compound & space group & system & functional & remark & result \\
\hline
VPt$_{3}$ & I4/mmm & constrained to the VAg$_{3}$ lattice & HISS & - & calculated bandgap energy 0.00 eV \\
SbO(AsO4) & P212121 & Fe on Sb's site & r2SCAN with HSE06 band edges & - & emission linewidth at room temperature for hole capture by the -1 charge state 0.62 eV \\
SrCe2Se4 & I-42d & (100) surface & r2SCAN & - & surface energy 0.68 J/m2 \\
hcp Ni & P6$_{3}$/mmc & (10-11) facet, Ni termination above Ni & r2SCAN & - & site-projected magnetic moment of the outermost Ni atoms 0.91 Bohr magnetons \\
V$_{3}$IrPt$_{2}$ & P4/mmm & - & r2SCAN & - & ΔH$_{f}$ -0.61 eV/atom \\
CsC$_{4}$O$_{3}$N$_{2}$H$_{4}$I & P-1 & mobile holes (h⁺) & r2SCAN + SOC & - & thermopower at room temperature for a doping level of 1e+18 cm⁻³ 692 μV/K; thermopower at room temperature for a doping level of 1e+19 cm⁻³ 494 μV/K; thermopower at room temperature for a doping level of 1e+20 cm⁻³ 294 μV/K; thermopower at room temperature for a doping level of 1e+21 cm⁻³ 84 μV/K \\
Sc$_{3}$Hf$_{3}$FeBi$_{2}$ & P-62m & - & r2SCAN & - & N_3d(E$_{F}$) of Sc in states/(eV·Sc atom) 0.40; N_5d(E$_{F}$) of Hf in states/(eV·Hf atom) 0.50; N_3d(E$_{F}$) of Fe in states/(eV·Fe atom) 0.27; N_6s(E$_{F}$) of Bi in states/(eV·Bi atom) 0.002; N_6p(E$_{F}$) of Bi in states/(eV·Bi atom) 0.064 \\
Cu$_{2}$Cr$_{3}$HfS$_{8}$ & Pmna & - & r2SCAN & - & elastic tensor component C$_{44}$ 42.4 GPa; elastic tensor component C$_{55}$ 44.0 GPa; elastic tensor component C$_{66}$ 35.6 GPa \\
La$_{2}$TiGeO$_{7}$ & Cmc2$_{1}$ & - & r2SCAN & - & calculated bandgap energy 2.95 eV \\
Ba$_{2}$SrF$_{8}$ & C2/m & - & r2SCAN & - & ΔH$_{f}$ -3.41 eV/atom \\
Fd-3m Si(111) on I4/mcm BaTe2(112) & - & - & r2SCAN+rVV10 with HSE06 band edges & - & E$_{v}$(film) - E$_{v}$(substrate) 0.315 eV; E$_{c}$(film) - E$_{c}$(substrate) 0.351 eV \\
SrInMoF$_{6}$ & P-31c & - & r2SCAN+U & - & elastic tensor component C$_{11}$ 71.8 GPa; elastic tensor component C$_{12}$ 48.0 GPa; elastic tensor component C$_{13}$ 22.4 GPa; elastic tensor component C$_{33}$ 14.4 GPa; elastic tensor component C$_{44}$ 10.0 GPa; elastic tensor component C$_{15}$ 3.1 GPa \\
BaAl$_{2}$C$_{4}$N$_{8}$ & P2$_{1}$2$_{1}$2 & - & a learned potential, on a structure that the potential relaxed and DFT didn't & - & volume after relaxation with a machine-learning interatomic potential instead of DFT 12.58 Å³/atom; MLIP formation energy (MLIP-relaxed structure, no DFT relaxation) -0.556 eV/atom; MLIP energy above competing phases (MLIP-relaxed structure, no DFT relaxation) 121 meV/atom \\
LiBi & Cmcm & NSP calculation & optB86b-vdW & - & V/N 25.7 Å³/atom \\
alpha-Mn-type Ti$_{5}$Re$_{24}$ & - & - & r2SCAN & - & ΔH$_{f}$ -0.26 eV/atom \\
Y6Rh2Al & Immm & - & r2SCAN & - & optical absorption per unit volume of a small spherical particle in water between 400 and 700 nm 18 μm²/μm³; optical absorption per unit volume of a small spherical particle in water between 700 and 1350 nm 5.2 μm²/μm³ \\
NbP & I41md & Nb 3d core level, reference: niobium, in space group 229 & r2SCAN & - & binding energy relative to the Fermi level 203.25 eV; core-level binding energy shift 0.95 eV; core-level binding energy shift due to initial-state effects 0.90 eV; final-state relaxation component of ΔBE 0.06 eV \\
Hf$_{2}$PdCu$_{3}$ & P4mm & - & r2SCAN & - & elastic tensor component C$_{11}$ 189 GPa; elastic tensor component C$_{12}$ 147 GPa; elastic tensor component C$_{13}$ 115 GPa; elastic tensor component C$_{33}$ 274 GPa; elastic tensor component C$_{44}$ 61.9 GPa; elastic tensor component C$_{66}$ 117 GPa \\
Pd7As & Fm-3m & - & r2SCAN & - & spontaneous magnetization 0.079 T; spin polarisation at the Fermi level -31 % \\
Ca2MgSe3 & P-3m1 & - & LDA & - & V/N 22.7 Å³/atom \\
GaSi & P-3m1 & - & r2SCAN & - & calculated bandgap energy 0.00 eV \\
CaSO3 & P21/c & at 300 K & r2SCAN & - & intragrain lattice thermal conductivity along a for a grain size of 100 nm 1.9 W/(m K); lattice contribution to the thermal conductivity along b within one grain of size 100 nm 3.1 W/(m K); c-axis lattice thermal conductivity of a single 100 nm grain 2.9 W/(m K) \\
LaMg$_{2}$AuSn & I4mm & - & PBEsol + SOC & - & energy below which phonons contribute half of the electrical resistivity at 77 K 7.6 meV \\
monoclinic Ga$_{2}$O$_{3}$ & - & Au interstitial & r2SCAN with HSE06 band edges & further charges may be stable & ZPL energy for electron capture by the +3 charge state 2.96 eV; d$_{FC}$ (electron capture, initial charge state +3) 1.95 eV; average phonon energy for electron capture in charge state +3 45 meV; lower bound to the Huang-Rhys S factor for electron capture at a centre in charge state +3 43.5; classical NMP barrier (e⁻ capture, initial charge state +3) 0.13 eV; luminescence band maximum for radiative capture of an electron by the defect with charge +3 1.01 eV \\
Lu$_{4}$Hf$_{3}$O$_{12}$ & P-1 & (001) facet, 12.4 Å slab & HSE06 & - & surface energy 1.73 J/m2 \\
huntite-type YGa$_{3}$(BO$_{3}$)$_{4}$ & R32 & mobile holes (h⁺) & r2SCAN + SOC & The holes are so heavy that they may hop rather than move in bands, which the calculation assumes & thermopower at 900 K for a doping level of 1e+18 cm⁻³ 813 μV/K; thermopower at 900 K for a doping level of 1e+19 cm⁻³ 614 μV/K; thermopower at 900 K for a doping level of 1e+20 cm⁻³ 416 μV/K; thermopower at 900 K for a doping level of 1e+21 cm⁻³ 215 μV/K \\
Cs4ZnP2 & R-3m & - & PBEsol & - & hole eff. mass (directional harmonic avg.) 1.064 m_0; shear modulus (VRH average) 6.77 GPa; Hill-averaged Young's modulus 17.59 GPa; C$_{11}$ 25.23 GPa; C$_{12}$ 10.57 GPa; C$_{13}$ 6.51 GPa \\
Ni$_{5}$Cu$_{6}$ & C2/m & (010) facet & r2SCAN & - & vacuum work function 4.68 eV \\
K2SrPaSe4 & P2/m & - & r2SCAN+rVV10 shifted to the HSE06 gap & - & 589 nm refractive index for polarization 37° off the c-axis 2.10; index of refraction along b at a wavelength of 589 nm 2.22; refractive index at 589 nm for light polarized at 19° to a 2.25 \\
K$_{3}$Sr$_{2}$PuO$_{6}$ & C2/m & - & r2SCAN+U & - & principal EFG component V$_{zz}$ at the Sr site 8.37 ×10²¹ V/m²; EFG asymmetry parameter η at the Sr site 0.02; magnitude of C$_{Q}$(Sr) 61.7 MHz; position of the highest-frequency peak in the strontium NQR spectrum 10.3 MHz \\
MnIr$_{5}$ & Cm & - & r2SCAN & - & V/N 14.1 Å³/atom \\
Cu$_{3}$(OH)$_{2}$F$_{4}$ & P2$_{1}$/c & - & r2SCAN & - & centroid of the Cu-projected phonon DOS 209 cm-1; centroid of the O-projected phonon DOS 498 cm-1; centroid of the H-projected phonon DOS 1684 cm-1; centroid of the F-projected phonon DOS 271 cm-1 \\